rhombohedral ordered Ga0.4Al0.6P0.4As0.6 in R3m, no. 160; r2SCAN (remark: without LO-TO splitting); top optical phonon 444 cm⁻¹
rhombohedral dicalcium nitride in R-3m, no. 166; r2SCAN+rVV10; states at the Fermi level per eV per atom of its element (Ca 3d) 0.18; states at the Fermi level per eV per atom of its element (N 2p) 0.099
tetragonal ordered HfVGe0.5Si0.5 in P4mm, no. 99; r2SCAN; permittivity at 633 nm (ε1) 1.2; permittivity at 633 nm (ε2) 24
LaSeF in P63/mmc, interstitial La, in the growth that favours it most; r2SCAN with HSE06 band edges (remark: further charges may be stable); formation energy with Fermi level at valence band top (charge +3) -1.69 eV
cubic Ir3In3Ge4 in Im-3m, no. 229, (100) surface plane; r2SCAN; work function 4.24 eV
tetragonal Nb2FePt in P4/mmm, no. 123; r2SCAN+SOC; magnetic anisotropy constant -0.69 MJ/m³; magnetic anisotropy energy -0.26 meV per magnetic atom; spin magnetisation 0.28 T
trigonal SrPbZn2O2S2 in P3m1, no. 156; DD-r2SCANH; calculated band gap 3.77 eV
monoclinic Y3PO3 in C2/m, no. 12; r2SCAN+SOC; undoped Seebeck coefficient with scattering by density of states (900 K) 975 μV/K